Ni₄B₃ on top of 4H-SiC(0001̄) | r²SCAN | interface energy per unit area: 1.62 J/m^2
La₄CuGa (space group P2₁/m, No. 11) | r²SCAN | EFG Vzz (Cu): 8.17 ×10²¹ V/m² | (Vxx − Vyy)/Vzz at the Cu site: 0.34 | magnitude of e²qQ/h at the Cu site: 43.4 MHz | frequency of the uppermost Cu NQR line: 22.1 MHz | EFG Vzz (Ga): -2.14 ×10²¹ V/m² | (Vxx − Vyy)/Vzz at the Ga site: 0.72
Zr₃S₂SeTe₃ (space group R3, No. 146) | r2SCAN+rVV10 | elastic stiffness constant C33: 34.76 GPa | elastic stiffness constant C44: 10.68 GPa | Poisson's ratio from the Hill-averaged bulk and shear moduli: 0.224
SrMgSe₂ (space group R3̄m, No. 166), +0.5% biaxial strain in the (0001) plane | HSE06 | calculated minimum direct energy gap: 3.137 eV
C₈H₇N₃O₂ (space group P1̄, No. 2) | r2SCAN + SOC | valence-band spin splitting: 0.00 meV | valence-band spin-splitting constant: 0.00 eV Å | SOC-induced conduction-band spin splitting: 0.00 meV | conduction-band spin-splitting coefficient α: 0.00 eV Å
RbK2CmV2O8 (space group P-3m1) | r2SCAN shifted to the HSE06 gap | direct-transition absorption onset at α = 1 × 10⁴ cm⁻¹: 4.77 eV | calculated offset of the absorption onset above the band gap: 0.21 eV | direct-transition absorption onset at α = 10 × 10⁴ cm⁻¹: 4.92 eV | direct contribution to the absorption coefficient at 589 nm: 0.00 per μm | limiting efficiency of a 0.5-micrometre-thick solar cell based on the direct absorption spectrum: 0.0 %
Sc₄Se₃SCl₄ (space group Fmm2, No. 42), +1% biaxial strain in the (001) plane | SevenNet-l3i5+D3(BJ) (machine-learned potential) | E(ε) − E(0): 1.724 meV per atom | average in-plane stress (tensile positive): 1.142 GPa
Au₃SnP₇ (space group P2₁/m, No. 11) | r2SCAN + SOC (remark: The undoped crystal's own electrons and holes change the coefficient by 10 μV/K or more up to 10¹⁹ per cm³ at 300 K, up to 10²⁰ at 600 K and up to 10²⁰ at 900 K, and the second set's often at heavier doping and lower temperature too. Those values, of which some even have their sign reversed, hang on the gap, and on giving electrons and holes the same relaxation time. r2SCAN usually makes a gap too narrow. HSE06 gives these bands a gap of 0.47 eV) | Seebeck coefficient S of the undoped material in its most conductive direction at 300 K: 130 uV/K | Seebeck coefficient S of the undoped material in its most conductive direction at 600 K: 124 uV/K | Seebeck coefficient S of the undoped material in its most conductive direction at 900 K: 113 uV/K | intrinsic Seebeck coefficient along the second most conductive axis at 300 K: -320 uV/K | intrinsic Seebeck coefficient along the second most conductive axis at 600 K: -245 uV/K | intrinsic Seebeck coefficient along the second most conductive axis at 900 K: -213 uV/K
BaSr₄ (space group R3̄m, No. 166) | r²SCAN | d ln M/d ln V: 0.36 | K: 11.2 GPa
KLiBr₂ (space group Cmcm, No. 63) | r2SCAN+rVV10 | formation enthalpy: -1.85 eV atom⁻¹
C₁₁H₁₁BrO₂S (space group P1̄, No. 2) | r2SCAN+rVV10 | cell volume per atom: 10.5 Å3/atom
RbKLi₂Se₂ (space group P4mm, No. 99) | LDA | hole effective mass (harmonic mean over directions): 0.840 m_e | VRH shear modulus G: 16.02 GPa | E_Hill: 40.49 GPa | elastic stiffness constant C11: 56.07 GPa | elastic stiffness constant C12: 12.29 GPa